Computed values

[r2SCAN, against HSE06's band edges] CaPdF4 in I4/mcm, sodium atom occupying a calcium lattice site (NaCa): donor ionisation energy (EC − ED) = 3.43 eV, acceptor ionization energy of the dopant = 1.50 eV, min(ET − EV, EC − ET) for the deepest defect level = 1.50 eV